Calculated properties

Formula & Space group & Theory & Result \\
\hline
rhombohedral Cd₂Ge₂N₃Br₃ & R3 & r2SCAN & cell volume V (hexagonal axes, Z = 3) 549.7 Å³ \\
PdCu6Al7 & P2/m & HSE06 & cell volume V 187.1 Å³; number of formula units Z 1 \\
cubic cadmium palladium nitride Cd₃PdN & Pm-3m & r2SCAN & cell volume V (Z = 1) 90.31 Å³ \\
tetragonal yttrium niobium vanadium selenide Y₂NbVSe₈ & I-4 & r2SCAN & cell volume V (Z = 2) 620.4 Å³ \\
monoclinic tantalum manganese phosphide TaMnP & P2₁/m & r2SCAN & cell volume V 238.5 Å³; number of formula units Z 6 \\
tetragonal calcium carbide CaC₂ & I4/mmm & PBE & cell volume V (6 atoms) 96.72 Å³ \\
orthorhombic Sr-Pd-In compound SrPdIn & Pnma & r2SCAN & cell volume V 298.9 Å³; number of atoms in the cell 12 \\
tetragonal barium gold arsenide Ba₂Au₅As₃ & P-4m2 & PET-OMat-S (machine-learned potential) & cell volume V (10 atoms) 248.3 Å³; volume per atom 24.83 Å³ \\
orthorhombic lanthanum palladium germanide La₃Pd₄Ge₄ & Immm & r2SCAN & cell volume V (22 atoms) 471.2 Å³ \\
rocksalt TaC & - & WC & cell volume V 87.97 Å³; number of atoms in the cell 8 \\
Pb2FeBiO6 & Fm-3m & r2SCAN & cell volume V (40 atoms) 541.3 Å³; volume per atom 13.53 Å³ \\
cubic nickel chloride NiCl & Fm-3m & PBEsol & cell volume V (Z = 4) 114.2 Å³ \\
triclinic Ga₁₀AlInP₁₀As₂ & P1 & r2SCAN & cell volume V (24 atoms) 511.2 Å³; volume per atom 21.30 Å³ \\
rhombohedral scandium indium gallium oxide Sc₂InGaO₆ & R3 & LDA & cell volume V (hexagonal axes) 332.0 Å³; number of formula units Z 3; volume per atom 11.07 Å³ \\
cubic rhenium manganese cobalt germanide ReMn₃Co₈Ge₄ & Pm-3m & r2SCAN & cell volume V 189.3 Å³; number of atoms in the cell 16 \\
orthorhombic tin germanide SnGe & Imm2 & LDA & cell volume V 435.3 Å³; number of formula units Z 8 \\
MgAuSb & P63/mmc & r2SCAN & cell volume V 138.4 Å³; number of atoms in the cell 6 \\
MgSe & R3m & HSE06 & cell volume V (hexagonal axes, Z = 9) 474.8 Å³ \\
Ge2CO6 & C222 & MACE-MPA-0 (machine-learned potential) & cell volume V (Z = 2) 240.9 Å³ \\
Cd(OH)Br & P63mc & HSE06+D3 & cell volume V (8 atoms) 126.4 Å³; volume per atom 15.80 Å³ \\
orthorhombic SrCrCoPdP₃ & Cmc2₁ & r2SCAN & cell volume V (28 atoms) 485.2 Å³ \\
monoclinic W₂MoS₄Se₂ & Cm & PET-MAD-S 1.6+D3(BJ) (machine-learned potential) & cell volume V 337.1 Å³; number of formula units Z 2; volume per atom 18.73 Å³ \\
ferroelastic Pb₃(PO₄)₂ & - & r2SCAN+rVV10 & cell volume V 712.9 Å³; number of atoms in the cell 52 \\
Cu3TiO6 & C2/m & r2SCAN & cell volume V 406.0 Å³; number of formula units Z 4; volume per atom 10.15 Å³ \\